Within r2SCAN+SOC, hole carriers in LaS₃Sc [Pnma] is found to have a thermoelectric power at 600 K and a carrier density of 1e+18 cm⁻³ of 556 μV K⁻¹, a thermoelectric power at 600 K and a carrier density of 1e+19 cm⁻³ of 361 μV K⁻¹, a thermoelectric power at 600 K and a carrier density of 1e+20 cm⁻³ of 189 μV K⁻¹ and a thermoelectric power at 600 K and a carrier density of 1e+21 cm⁻³ of 91 μV K⁻¹.
CaFe3N3 [P21/m] was studied in DFT (r2SCAN), where its average QTAIM charge of Ca equals 1.49 e, its average QTAIM charge of Fe equals 1.01 e and its average QTAIM charge of N equals -1.50 e.
Pt₂Sc₃Zn [P3̄m1] was studied in DFT (r2SCAN), where its 3d-projected electron count per Sc site in the occupied bands equals 1.9, its Sc 3d-band center vs. E_F (occupied states) equals -2.47 eV, its 5d-projected electron count per Pt site in the occupied bands equals 9.0, its Pt 5d-band center vs. E_F (occupied states) equals -3.77 eV, its 3d-projected electron count per Zn site in the occupied bands equals 9.9 and its Zn 3d-band center vs. E_F (occupied states) equals -7.46 eV.
C₃H₁₄F₅N [P1̄] was studied in hybrid DFT (HSE06), where its computed energy gap equals 9.76 eV.
the interface of β-AlGaO₃ with β-Ga₂O₃ on β-Al₀.₇₅Ga₁.₂₅O₃(2̄01) was studied in a dielectric-dependent hybrid+SOC, where its band offset CBM(β-Ga₂O₃) − CBM(β-AlGaO₃) equals -0.859 eV, its computed band gap E_g of β-AlGaO₃ equals 6.28 eV and its computed band gap E_g of β-Ga₂O₃ equals 5.21 eV.
Within DFT (r2SCAN), MnS₄ZnZr [Imma] is found to have a S 3p-band center vs. E_F (occupied states) of -3.37 eV.
Within DFT (r2SCAN), NbTi₃Zn₂ [P4/mmm] is found to have an intraband plasma frequency of 2.62 eV, a Fermi velocity v_F (rms) of 2.67 ×10⁵ m/s, a ρ_0λ product of 20.4 ×10⁻¹⁶ Ω m², a ħω_p,min of 1.72 eV, a maximum plasma frequency of 2.96 eV and a resistivity–mean free path product along the best axis of 16.1 ×10⁻¹⁶ Ω m².
Within DFT (r2SCAN), morinite (NaCa₂Al₂(PO₄)₂(OH)F₄·2H₂O) (T/K = 300) is found to have an ω at 50% κ_ph accumulation of 65 1/cm and an ω at 90% κ_ph accumulation of 193 1/cm.
Within DFT (r2SCAN), CdClK₄O₁₅V₅ [P4] is found to have a principal component of the electric field gradient at the chlorine site of 9.45 ×10²¹ V/m², a η_Q(Cl) of 0.00, a modulus of the chlorine nuclear quadrupole coupling e²Qq/h of 18.7 MHz and a highest ν_NQR(Cl) of 9.33 MHz.
AsBiHg [P3m1] was studied in r2SCAN+rVV10, where its intraband plasma frequency equals 4.61 eV, its Fermi velocity v_F (rms) equals 9.01 ×10⁵ m/s, its ρ_0λ product equals 22.6 ×10⁻¹⁶ Ω m², its ħω_p,min equals 4.31 eV, its maximum plasma frequency equals 5.15 eV and its resistivity–mean free path product along the best axis equals 18.6 ×10⁻¹⁶ Ω m².
Within r2SCAN+rVV10, K2FeGeTe4 [I-42m] is found to have an electron density-of-states effective mass of 0.24 m_0, a conduction-band effective DOS at 300 K of 2.9e+18 cm⁻³, a CB1–CB2 separation within the CBM spin channel of 2.68 eV, a separation between E_c↑ and E_c↓ of 0.25 eV, a hole effective mass of 1.1 m_0 and a hole density-of-states effective mass of 4.9 m_0.
Within DFT (r2SCAN), O₅Ru₂Zn [C2/c] is found to have a cell volume per atom of 10.8 Å^3/atom.
MnNiSb₆ [C2/m] was studied in DFT (r2SCAN), where its electronic density of states at the Fermi level N(E_F) equals 0.44 per eV per atom.
The As vacancy in AsP [C2/m] (at the chemical potential limit most favorable to the defect) was studied in r2SCAN+rVV10 with HSE06 band edges, where its charge-state 0 formation energy (E_F at the VB maximum) equals 1.32 eV, its charge-state -1 formation energy (E_F at the VB maximum) equals 1.39 eV and its charge-state -2 formation energy (E_F at the VB maximum) equals 2.25 eV.
the LaPd₆Te₂ (100) surface [I4mm] (thickness t = 6.2 Å) was studied in BEEF-vdW, where its electron work function equals 4.40 eV.
BiS₂Sc₄ [Cmcm] was studied in DFT (r2SCAN), where its ρλ figure of merit along the worst transport axis equals 51.8 ×10⁻¹⁶ Ω m².
Within r2SCAN+rVV10, C₂₂H₂₄CdCl₂N₈O₂S₂ [P1̄] is found to have a 3p-projected electron count per Cl site in the occupied bands of 5.7 and a band center ε_3p − E_VBM of occupied Cl states of -1.10 eV.
HfO₆Ti₂ [C2/m] was studied in DFT (r2SCAN), where its elastic modulus c11 equals 300 GPa, its elastic modulus c12 equals 133 GPa, its elastic modulus c13 equals 119 GPa, its elastic modulus c22 equals 357 GPa, its elastic modulus c23 equals 128 GPa and its elastic modulus c33 equals 238 GPa.
Within Boltzmann equation in r2SCAN+U, CoO₄PbSi [P2₁] is found to have an off-diagonal share of the phonon thermal conductivity at 300 K (Hubbard-corrected r2SCAN) of 31 % and a mode-averaged phonon linewidth normalized by frequency at 300 K in r2SCAN with a Hubbard U correction of 3.8 %.
ZrSi₂(001)/CuInTe₂(110) was studied in r2SCAN+rVV10 (remark: this method failed a lab check: work of separation), where its W_sep equals 1.02 J m-2.
The (10-10) surface of SrAgBi [P63/mmc] (ending in Ag (out of AgBi) over Bi (out of AgBi) and 2 Sr) was studied in r2SCAN+rVV10, where its direction-averaged surface stress (tensile positive) equals -0.1 N/m.
Within HSE06+SOC, electrons in V2O5 [Cc] is found to have a thermoelectric power at 900 K and a carrier density of 1e+18 cm⁻³ of -702 μV K⁻¹, a thermoelectric power at 900 K and a carrier density of 1e+19 cm⁻³ of -504 μV K⁻¹, a thermoelectric power at 900 K and a carrier density of 1e+20 cm⁻³ of -308 μV K⁻¹ and a thermoelectric power at 900 K and a carrier density of 1e+21 cm⁻³ of -129 μV K⁻¹.
Hole carriers in Ge₅Ru₃Y₂ [Ibam] was studied in r2SCAN+SOC (remark: The undoped crystal's own electrons and holes change the coefficient by 10 μV/K or more up to 10²⁰ per cm³ at 300 K, up to 10²¹ at 600 K and up to 10²¹ at 900 K, and the second set's often at heavier doping and lower temperature too. Those values hang on the overlap, and on giving electrons and holes the same relaxation time. HSE06 gives these bands no gap), where its peak relaxation-time-normalized power factor at 300 K equals 7.2 ×10¹⁰ W/(m K² s), its peak relaxation-time-normalized power factor at 600 K equals 4.9 ×10¹⁰ W/(m K² s) and its peak relaxation-time-normalized power factor at 900 K equals 2.3 ×10¹⁰ W/(m K² s).
Cl₆InRbSn [P312] was studied in r2SCAN+rVV10, where its energy separation between the two highest valence bands equals 1.46 eV.
Within MACE-MPA-0 (machine-learned potential), Hg₅MnSe₂Te₄ [P3m1] (remark: not the ground state) is found to have a Voigt–Reuss–Hill shear modulus of 14.10 GPa, a VRH Young's modulus of 37.81 GPa, a C11 of 63.94 GPa, a C12 of 31.50 GPa, a C13 of 25.04 GPa and a C33 of 65.53 GPa.
AgNa₃Pu₂Se₆ [C2/m] was studied in r2SCAN+rVV10, where its cell volume per atom equals 24.9 Å^3/atom.
Gd₅Mg₃ [P4/mmm] was studied in DFT (r2SCAN), where its hyperbolic bandwidth equals 0.00 eV and its mean ε2 over 800–2500 nm (interband only, no Drude term) equals 28.
A neutral P antisite on the Ga site (site 2 of 2) in Al₂Ga₃In₃P₈ [P4̄] (relative to the pure elements, supercell of 32 atoms) was studied in DFT-PBEsol, where its E_form equals 2.43 eV.
Within DFT (r2SCAN), InS₃Sc [R3c] (remark: without LO-TO splitting) is found to have a highest optical phonon frequency at Γ of 344 1/cm.
Hf2TaN4 [Fd-3m] was studied in DFT (r2SCAN), where its absorptive part of the interband relative permittivity at 0.5 eV equals 16, its absorptive part of the interband relative permittivity at 0.75 eV equals 11, its absorptive part of the interband relative permittivity at 1 eV equals 4.6, its absorptive part of the interband relative permittivity at 1.25 eV equals 1.7, its absorptive part of the interband relative permittivity at 1.5 eV equals 2.0 and its absorptive part of the interband relative permittivity at 2 eV equals 1.4.
Bi₂Se₃ [P2₁/m] was studied in r2SCAN+rVV10 shifted to the HSE06 gap, where its 589 nm refractive index along an indicatrix axis inclined at 25° to a equals 4.53, its refractive index at 23° from [001] at a wavelength of 589 nm equals 5.33 and its RI at 589 nm (along b) equals 5.58.
Ag₂CdCl₆Ge [R3] (using the Ag₂PbGeCl₆ cell parameters) was studied in DFT (r2SCAN), where its lowest optical-branch frequency at the BZ center (negative for an imaginary mode) equals 18.59 1/cm, its average ε_∞ equals 3.711 and its n_avg (long-wavelength limit, mean over directions) equals 1.926.